Simulation summary

CdAlSbTe (space group No. 160)
functional: HSE06
total magnetic moment per formula unit: 0.00 μB

Na2Cu3Ge4O12 (space group No. 2)
functional: r²SCAN+U
total magnetic moment: 1.00 μB per formula unit

copper ferrite (space group No. 15)
functional: r²SCAN+rVV10
total spin moment per formula unit: 1.00 μB

Rb2SrZn2O4 (space group No. 12)
functional: r2SCAN
total magnetic moment: 0.00 μB/formula unit